First-principles data

formula, functional, RPA underestimation of the cohesive energy [eV atom⁻¹]
α-SrCN2, derived from diffusion Monte Carlo on cohesion (with LDA's fixed nodes) and from the RPA on formation and cohesion (on r²SCAN's orbitals), 0.22